Within PBEsol, triclinic ordered Cr4Al0.5In0.5 in P-1 (remark: not the ground state; doubtful: it relaxed to a cell whose proportions differ from the given one's by over 8%) is found to have a D(E) averaged from about 0.4 eV below to about 0.4 eV above EF of 0.719 states/eV per atom, a polycrystalline shear modulus in the Voigt-Reuss-Hill approximation of 108.2 GPa, a Hill-averaged Young's modulus of 279.9 GPa, a maximum zone-centre vibrational frequency of the computational cell of 370.1 cm-1, an E_mix (ref. Cr4Al and Cr4In, both I4/m) of 14.39 meV atom⁻¹ and a Poisson's ratio (Voigt–Reuss–Hill average) of 0.293.